Computed values

- TiCoCuSn (F-43m): r2SCAN per-atom electron population of the occupied Sn(5s) states 1.3, occupied Sn 5s band centre relative to the VBM -8.98 eV, per-atom electron population of the occupied Sn(5p) states 3.4, occupied Sn 5p band centre relative to the VBM -4.14 eV
- MgRuNiAl (F-43m), (110) surface, 4.2 Å film: optB88-vdW average DOS within approximately ±0.2 eV of the Fermi level 1.272 states/eV per atom
- Ta₃NbMn₄ (Pmmm): r2SCAN average Bader volume per Ta atom 14.6 Å^3, average Bader volume per Nb atom 13.9 Å^3, average Bader volume per Mn atom 13.8 Å^3
- Au₄Ag₅In, (100) film, about 7 Å thick (on the ordered crystal's own axes), with Li for the outermost Ag: HSE06 (remark: doubtful) average DOS within approximately ±0.2 eV of the Fermi level 0.200 states/eV per atom
- Y₂MoO₆ (100)/Ca₄Sb₂O (001) heterojunction: r2SCAN+rVV10 with HSE06 band edges valence band lineup (Y₂MoO₆ measured from Ca₄Sb₂O) -2.82 eV, conduction band lineup (Y₂MoO₆ measured from Ca₄Sb₂O) -0.848 eV
- Na₄GaNp₃S₈ (R-3m): r2SCAN nearest-neighbour bond length d(Ga–S) 2.63 Å, nearest-neighbour bond length d(Np–S) 2.78 Å, nearest-neighbour bond length d(Na–S) 2.90 Å
- Y2IrO6 (P42/mnm): r2SCAN maximum integrated spin magnetization within an atomic sphere 1.15 Bohr magnetons, energy difference E_non-AM − EAM between the most stable non-altermagnetic and altermagnetic orders -40 meV per magnetic atom
- ScCr₂AlO₆ (R3): PBEsol (remark: doubtful) hole effective mass (harmonic mean over directions) 3.630 m0